Task: estimate the PBE+D3(BJ) result for a two-dimensional crystal of ordered WS1.25Se0.75 in Cm (N = 2 layers).
Answer: cleavage energy 0.61 J/m²

Task: estimate the r2SCAN+rVV10 result for Cd2SbI in P4_12_12.
Answer: density 4.96 g/cm³, energy above competing phases 77 meV/atom and cohesive energy 1.97 eV/atom

Task: estimate the r2SCAN result for hexagonal Na3P in P6_3/mmc (+2% biaxial (0001) strain at constant perpendicular cell length).
Answer: lowest optical phonon at the zone centre (negative if imaginary) 73.27 cm⁻¹

Task: estimate the PBEsol with the coupling to phonons result for BeCu2 in I4/mmm.
Answer: Sommerfeld coefficient γ 2.22 mJ/(mol K²)

Q: What does PBE give for Na3ScCl6 in P21/c?
A: The formation energy is -1.98 eV per atom.

Q: What does r2SCAN give for ReTi2Er2Si3 in I4/m?
A: The volume is 17.6 Å³ per atom.

Q: What does r2SCAN+rVV10 give for CoKBr3 in R-3c?
A: The net magnetic moment is 0.00 μB per atom.

Q: What does r2SCAN give for Au5Rb4 in C2/m?
A: The density is 7.38 g/cm³, the energy above competing phases is 32 meV/atom, the cohesive energy is 2.54 eV/atom and the states at Fermi level is 0.27 per eV per atom.